When chalcopyrite Ga₂AsP (001) (outermost layer half a layer of Ga, subsurface AsP) is calculated with r²SCAN, the surface energy σ is 1.10 J/m2.